First-principles data

Calculations on yttrium oxyselenide (space group P63/mmc) with r²SCAN yield a splitting of the top two valence bands of 0.00 eV.

Calculations on F_{O} in yttrium molybdate (space group P-421m) (site 8f at 0.04 0.81 0.1) with r2SCAN with HSE06 band edges yield a number of unpaired spins in charge state +1 of 0.00 and a number of unpaired spins in charge state 0 of 1.

With HSE06, we obtain for MoBaF6 (space group P-1) an ε_∞ of 2.48, a refraction index of 1.57, a linear birefringence of 0.053, a sub-bandgap reflectance of 0.050 and a high-frequency polarizability α_∞ of 9.17 Å³ per formula unit.

With HSE06 + spin-orbit coupling, we obtain for Au2Tl2P2Se6 (space group C2/m) an undoped electrical conductivity over relaxation time along the best-conducting direction at 900 K of 0.0010 ×10¹⁸ per Ω m s, an undoped electrical conductivity over relaxation time along the second principal axis at 900 K of 0.00055 ×10¹⁸ per Ω m s and an intrinsic conductivity per relaxation time σ/τ at 900 K along the least conductive axis of 0.00041 ×10¹⁸ per Ω m s.

With HSE06, we obtain for B on O's site in cubic Y2O3 (space group Ia-3) (remark: further charges may be stable) an ε(−3/−1) − E_v of 5.37 eV and an E_c − ε(−3/−1) of 0.28 eV.

With r²SCAN, we obtain for CsCl-type CdDy a bulk modulus of 63 GPa.

With r²SCAN, we obtain for Sc3TlCs2F12 (space group R-3m) an E_form of -3.8 eV per atom.

With r2SCAN+rVV10, we obtain for PaFr2Po3 (space group C2/m) a mean Bader effective charge Q_B of Fr of 0.74 e, a mean Bader effective charge Q_B of Pa of 1.82 e and a mean Bader effective charge Q_B of Po of -1.10 e.

Calculations on Rh5NiTa6 (space group Immm) with r²SCAN yield an EFG V_zz (Ni) of -0.71 ×10²¹ V/m², an electric field gradient asymmetry η at the nickel nucleus of 0.06, a magnitude of e²qQ/h at the Ni site of 2.79 MHz and a max. NQR freq. (Ni) of 1.40 MHz.

With r2SCAN+U, we obtain for InTiVF6 (space group C2/c) a bulk modulus of 36 GPa.

With r²SCAN, we obtain for Pd13Te2 (space group P-1) a Pd 4d electron count per atom (filled states) of 9.3, a band center ε_4d − E_F of occupied Pd states of -2.50 eV, a Te 5s electron count per atom (filled states) of 1.7, a band center ε_5s − E_F of occupied Te states of -12.43 eV, a Te 5p electron count per atom (filled states) of 3.7 and a band center ε_5p − E_F of occupied Te states of -5.44 eV.

Calculations on the In0.3125Ga0.6875As/In0.3125Al0.5Ga0.1875As0.375P0.625 interface (substrate: GaAs(001)) with HSE06 + spin-orbit coupling yield a conduction-band edge of In0.3125Al0.5Ga0.1875As0.375P0.625 above that of In0.3125Ga0.6875As of 0.507 eV, a valence-band edge of In0.3125Ga0.6875As above that of In0.3125Al0.5Ga0.1875As0.375P0.625 of 0.669 eV, a computed band gap of In0.3125Ga0.6875As of 0.878 eV and a computed band gap of In0.3125Al0.5Ga0.1875As0.375P0.625 of 2.054 eV.

Calculations on CaScHfPt2 (space group I-4m2) with r²SCAN (remark: metallic, and in good metals electrons carry most of the heat) yield a K/μ of 3.61, a longitudinal sound velocity v_L of 3.88 km/s, a transverse speed of sound of 1.74 km/s, a Debye sound velocity v_D of 1.97 km/s, a T_D of 207 K and an amorphous limit of the lattice thermal conductivity of 0.51 W/(m·K).

With r2SCAN+rVV10, we obtain for CsRb3S2 (space group P-4m2) an E_form of -1.2 eV per atom.

Calculations on a tetragonal BaTiO3(100)/tetragonal AlInAs2(100) [zincblende (110)] junction with r2SCAN+rVV10 yield an interface separation energy of 0.872 J/m^2, a shortest nearest-neighbor distance across the interface of 1.84 Å and a dipole potential step across the interface of -0.890 eV.

With r2SCAN+rVV10 with HSE06 band edges, we obtain for a hexagonal V2AlC(0001) contact on orthorhombic PdSe2(001) (remark: this method failed a lab check: a barrier's change between two metals on one substrate) a p-type Schottky barrier height of 0.287 eV.

With r²SCAN, we obtain for crystalline Sc3Zr on amorphous Al2O3 (remark: a learned potential made the glass; this method failed its lab check) an effective metal work function of 3.227 eV.

With r2SCAN with HSE06 band edges, we obtain for N_{O} in dipotassium disilicate (space group Cc) (site 4a at 0.18 0.17 0.32, in the growth that favours it most) (remark: further charges may be stable) a formation energy (charge 0, Fermi level at VBM) of 2.18 eV and a formation energy (charge -1, Fermi level at VBM) of 4.62 eV.

With r2SCAN+rVV10, we obtain for InTeS (space group P21/c) an electron effective mass at 43° from the normal to the bc plane of 0.22 m_0, an electron effective mass at 43° from the c axis of 0.24 m_0 and an electron effective mass along the b axis of 0.74 m_0.

With r²SCAN, we obtain for Zn5PdZr6 (space group Immm) a log-log slope of magnetic moment versus volume of 5.61 and a hydrostatic bulk modulus of 117 GPa.

Calculations on TiPdNi2O6 (space group R3) with r2SCAN+U yield a bulk modulus of 211 GPa.

Calculations on PtSiSb (space group Pbca) with HSE06 yield a computed E_gap of 0.4 eV.

Calculations on Ca2Sr2Ba (space group P4/mbm) with r²SCAN yield an orbital-resolved DOS at E_F for Ba 5d (eV⁻¹ per Ba atom) of 0.90, an orbital-resolved DOS at E_F for Sr 4d (eV⁻¹ per Sr atom) of 0.87 and an orbital-resolved DOS at E_F for Ca 3d (eV⁻¹ per Ca atom) of 0.51.

Calculations on a random alloy of VNbO5 (space group C2/c) with HSE06 yield a computed E_gap of 3.1 eV.

Calculations on the (1 0 0) magnesium metavanadate surface (space group C2/c) (O-terminated, with O, V and O beneath, from the bulk band edges) with HSE06 yield an E_vac − E_VBM of 10.5 eV.

With DD-RSH-CAM, we obtain for Cr_{Li} in Nb3TaLi4O12 (space group R3) (site 3a at 0 0 0.5) (remark: further charges may be stable) an ε(+1/+2) − E_v of 5.05 eV.

Calculations on SnAg2ZnS4 (space group I222) with HSE06 yield an average volume per atom of 24 Å³/atom.

With r²SCAN, we obtain for GaInPd2 (space group P63/mmc) a ρλ along the worst axis of 25.6 ×10⁻¹⁶ Ω m².

With r²SCAN, we obtain for Mn3Al10 (space group P63/mmc) (element: Al) a V_zz(Al) of -4.03 10²¹ V/m², a field-gradient asymmetry (V_xx − V_yy)/V_zz at the Al nucleus of 0.00, a ²⁷Al quadrupolar coupling constant of 14.28 MHz and a ν_NQR of the highest-frequency ²⁷Al line of 4.28 MHz.

With r2SCAN+rVV10, we obtain for AsP (space group P-3m1) a Drude plasma energy ħΩ_p of 0.75 eV, a root-mean-square Fermi velocity of 2.94 ×10⁵ m/s, a bulk resistivity × electron mean free path of 273 ×10⁻¹⁶ Ω m², an ω_p,min of 0.70 eV, a largest principal plasma frequency of 0.85 eV and a product of bulk resistivity and mean free path (ρ_0λ) along the optimal axis of 214 ×10⁻¹⁶ Ω m².

With r²SCAN, we obtain for PtTmGe2 (space group Immm) a mean Bader effective charge Q_B of Tm of 1.69 e, a mean Bader effective charge Q_B of Pt of -1.40 e and a mean Bader effective charge Q_B of Ge of -0.15 e.

With optB88-vdW, we obtain for Ir5Si (space group Cmmm) (remark: doubtful: it includes the strain energy of another functional's geometry) an E_form of 0.0 eV per atom.